Computed values

When the (0001) facet of IrSnCaO6 (#163) (half a layer of Ca termination above 3 O) is calculated with r2SCAN, the theoretical surface gap is 0.46 eV.
When the (001) facet of SrVAs2O8 (#12) (half a layer of Sr termination above O) is calculated with r2SCAN+U, the theoretical surface gap is 1.51 eV.
When the (103) facet of ScAsS3 (#62) (S termination above As, S, 2 S, S, ScS and ScAs) is calculated with r2SCAN+rVV10, the theoretical surface gap is 0.77 eV.
We ran r2SCAN on the (100) surface of TaNbO4 (C2/m) (ending in O over Nb) and found that its theoretical surface gap is 0.00 eV.
When the (100) surface of CsPbPSe4 (Pnma) (ending in Cs over Se) is calculated with r2SCAN+rVV10, the theoretical surface gap is 1.91 eV.